Calculations on SnGeTe₃ (P3̄1m) with rVV10 yield a volume of the unit cell (10 atoms) of 330.4 Å³ and a volume per atom of 33.04 Å³.

With r²SCAN, we obtain for TlBaLaSi₃O₉ (Cc) a conventional cell volume of 974.4 Å³, a number of formula units Z of 4 and a volume per atom of 16.24 Å³.

With r²SCAN, we obtain for FeCo₃Ni₃ (R3m) a conventional cell volume (hexagonal axes) of 227.2 Å³ and a number of formula units Z of 3.

With r²SCAN, we obtain for BaSrBi (P4/nmm) a cell volume V of 256.8 Å³ and a number of atoms in the cell of 6.

Calculations on CoS (F4̄3m) with r2SCAN+rVV10 yield a unit-cell volume of 139.2 Å³ and a number of atoms in the cell of 8.

With HSE06, we obtain for Ba₂YTaO₆ (C2/m) a conventional cell volume (20 atoms) of 299.7 Å³ and a volume per atom of 14.98 Å³.

With r2SCAN+rVV10, we obtain for Cs2TeI6 (Fm-3m) a volume of the conventional unit cell (36 atoms) of 1595 Å³ and a volume per atom of 44.31 Å³.

Calculations on Rb₂MgAlGe₂ (Pmma) with r²SCAN yield a conventional cell volume of 395.9 Å³ and a number of formula units Z of 2.

Calculations on GaBAsSb (Immm) with PW91 yield a volume of the unit cell (8 atoms) of 157.0 Å³.

Calculations on CoAg (P6̄m2) with PET-OMat-S (machine-learned potential) yield a unit cell volume (Z = 1) of 29.10 Å³.

With PBEsol, we obtain for CoPtGeSi (Pmc2₁) a volume of the conventional unit cell (Z = 2) of 110.1 Å³.

With PBEsol, we obtain for LiAuAgAl (F-43m) a cell volume (16 atoms) of 248.7 Å³.

Calculations on LuNiRu (Imma) with r²SCAN yield a volume of the conventional unit cell of 188.4 Å³ and a number of atoms in the cell of 12.

With r2SCAN+rVV10, we obtain for CuGaGeS₄ (I4̄) a cell volume V of 280.8 Å³, a number of formula units Z of 2 and a volume per atom of 20.06 Å³.

Calculations on Ti₂Nb₂C₃N (R3̄m) with PBEsol yield a unit cell volume (hexagonal axes) of 248.0 Å³ and a number of atoms in the cell of 24.

With PBE+D3, we obtain for cubic BaF₂ a unit-cell volume of 242.6 Å³ and a number of atoms in the cell of 12.

Calculations on Sc3IrRhGa (I4/mmm) with PET-MAD-S 1.6 (machine-learned potential) yield a cell volume of 414.6 Å³ and a number of formula units Z of 4.

Calculations on Al₅GaSe₆ (Cm) with r2SCAN+D3(BJ) yield a unit-cell volume (Z = 2) of 598.2 Å³.

Calculations on LaScPt2Ga2 (P-3m1) with r²SCAN yield a unit-cell volume of 119.7 Å³ and a number of atoms in the cell of 6.

With PET-MAD-S 1.6 (machine-learned potential), we obtain for InCuGaF6 (P312) a unit cell volume (9 atoms) of 123.3 Å³.

With r²SCAN, we obtain for FeRuIr (Amm2) a unit cell volume of 159.6 Å³ and a number of formula units Z of 4.

With r²SCAN, we obtain for VNi5Pt2 (Pbam) a unit cell volume of 192.5 Å³, a number of formula units Z of 2 and a volume per atom of 12.03 Å³.

Calculations on LiZr3Te6 (P-3m1) with r2SCAN+D4 yield a volume of the conventional unit cell of 287.9 Å³ and a number of formula units Z of 1.

Calculations on NaZnHBr₂ (Pmmm) with LDA yield a volume of the unit cell of 93.45 Å³ and a number of atoms in the cell of 5.